First-principles data

compound & symmetry & method & average distance from the O site to its 2 nearest neighbors [angstrom] \\
\hline
monoclinic In$_{2}$AlGaO$_{4}$ & C2 & PBEsol & 1.843 \\